Calculated properties

| crystal | space group | theory | result |
|---|---|---|---|
| ZnIn2SnN4 | I-42m | r2SCAN | unit cell volume (16 atoms) 232.5 Å³ |
| CoPt4Ni3 | P4mm, #99 | PBEsol | unit cell volume 103.1 Å³; number of formula units Z 1; volume per atom 12.89 Å³ |
| Y3PtAl3Si2 | P-62m, #189 | LDA | unit cell volume 166.2 Å³; number of formula units Z 1; volume per atom 18.47 Å³ |
| NaPt6Ge4 | P-6m2, #187 | r2SCAN | unit cell volume 179.9 Å³; number of atoms in the cell 11 |
| Mg2Zn2S3Te | Amm2 | r²SCAN+rVV10 | unit cell volume 370.2 Å³; number of formula units Z 2 |
| CaAg2GeS3Se | P2_1, #4 | PET-OMat-S (machine-learned potential) | unit cell volume 393.8 Å³; number of formula units Z 2 |
| Fe2PdPtTe8 | C2/m, #12 | PBEsol | unit cell volume 557.1 Å³; number of atoms in the cell 24 |
| Ag3Ga2O6 | C2/m | r2SCAN | unit cell volume (Z = 6) 819.7 Å³ |